First-principles data

tetragonal rubidium vanadium oxide (RbVO2) (I-42d, no. 122) was studied in r²SCAN, where its magnetic moment per formula unit equals 2.0 μB.